DFT results

| crystal | method | result |
|---|---|---|
| paraelectric hexagonal yttrium manganite | r2SCAN+U | total spin moment per formula unit 0.00 μB |
| Pu2C3-type thorium sesquicarbide | r2SCAN | net magnetic moment 0.00 μB/formula unit |